Within r²SCAN, Heusler LuNi₂Sn is found to have an absorption of a small sphere in water (400 to 700 nm) of 20 μm²/μm³ and an absorption of a small sphere in water (700 to 1350 nm) of 5.7 μm²/μm³. Within r²SCAN, bismuth rhodium selenide (BiRhSe) in P2₁3 (T/K = 300) is found to have a frequency below which heat is carried in 100 nm grains (50%) of 61 cm-1 and a frequency below which heat is carried in 100 nm grains (90%) of 154 cm-1. Within r²SCAN, CrRh₅Pt₂ intermetallic in I4/mmm is found to have a shear modulus of 139 GPa, a Young's modulus of 352 GPa, a Poisson ratio of 0.27, a density of 14.2 g/cm³, a hydrostatic bulk modulus of 253 GPa and a universal anisotropy index of 0.34. Within r²SCAN, RbSiH3 in P21/m is found to have a field gradient Vzz (Rb) of -1.56 ×10²¹ V/m², a field gradient's asymmetry (Rb) of 0.10, a quadrupole coupling size (Rb) of 5.05 MHz, a highest NQR line (Rb) of 2.53 MHz, a field gradient Vzz (Si) of -6.31 ×10²¹ V/m² and a field gradient's asymmetry (Si) of 0.08. nickel chromium sulfide (NiCr₃S₆) in R3̄ was studied in r²SCAN, where its elastic constant (C15) equals -7.1 GPa. Iron replacing molybdenum in 3R-MoSe₂ was studied in r²SCAN+rVV10 with HSE06 band edges, where its emission width at 300 K (electron capture at charge 0) equals 0.16 eV. Within r²SCAN, B2 ScPd is found to have a root-mean-square Fermi velocity of 7.29 10⁵ m/s, a plasma frequency along a of 6.82 eV, a plasma frequency along b of 6.82 eV and a plasma frequency along c of 6.82 eV. Within r²SCAN, Zr₃CoNiPtAl₃ in P6̄ is found to have a states at the Fermi level per eV per atom of its element (Zr 4d) of 0.55, a states at the Fermi level per eV per atom of its element (Co 3d) of 0.48, a states at the Fermi level per eV per atom of its element (Ni 3d) of 0.29, a states at the Fermi level per eV per atom of its element (Pt 5d) of 0.23 and a states at the Fermi level per eV per atom of its element (Al 3p) of 0.29. Within r²SCAN+rVV10, C₈H₁₀N₁₆O₅ in C2/c is found to have a distance to the next valence band of 0.00 eV. Within r²SCAN, Ti12CoAl3 in P4/mmm is found to have a nearest neighbours (Ti–Co) of 2.74 Å, a nearest neighbours (Ti–Ti) of 2.74 Å and a nearest neighbours (Ti–Al) of 2.85 Å. rubidium vanadium oxide (Rb₃V₅O₁₄) in P31m was studied in r²SCAN, where its static permittivity equals 17.4. SrMnO2I in Cmcm (at 300 K) was studied in r²SCAN+U, where its median speed (heat carriers along the best direction) equals 3.4 km/s and its median lifetime (heat carriers along the best direction) equals 2.2 ps.